Cd2As2O7 (Fd-3m) by DFT (r2SCAN) → unit cell volume 935.4 Å³, number of atoms in the cell 88
In4Sb3As (P-43m) by PBE+D3(BJ) → unit cell volume (8 atoms) 269.1 Å³
Mn2NiAu2 (I4/mmm, tetragonal) by DFT (r2SCAN) → unit cell volume (Z = 2) 151.2 Å³
silicon carbide (SiC) (Cmmm, orthorhombic) by PET-OMat-S+D3(BJ) (machine-learned potential) → unit cell volume (Z = 4) 115.6 Å³, volume per atom 14.45 Å³
TlCuNiO2 (Pnma, orthorhombic) by PBE+U → unit-cell volume (Z = 4) 321.6 Å³
ZnHg2Te3 (I-4m2, tetragonal) by r2SCAN+D3(BJ) → unit-cell volume (12 atoms) 389.2 Å³
Be2F3I (Cm) by HSE06+D3 → cell volume (12 atoms) 241.9 Å³, volume per atom 20.16 Å³
Co3Ni2Si10 (Immm) by SevenNet-l3i5 (machine-learned potential) → unit-cell volume 387.5 Å³, number of atoms in the cell 30
K3RbSeS4 (R3m, rhombohedral) by vdW-DF-cx → volume of the conventional unit cell (hexagonal axes) 844.6 Å³, number of atoms in the cell 27
SrMgCuZn (R3m, rhombohedral) by DFT (r2SCAN) → unit cell volume (hexagonal axes) 290.7 Å³, number of atoms in the cell 12, volume per atom 24.23 Å³
zinc-blende AlAs (F-43m) by DFT-LDA → volume of the unit cell (Z = 4) 179.0 Å³
In2GaAl2Sb5 (R3m, rhombohedral) by DFT (PBE) → volume of the conventional unit cell (hexagonal axes) 978.9 Å³, number of formula units Z 3, volume per atom 32.63 Å³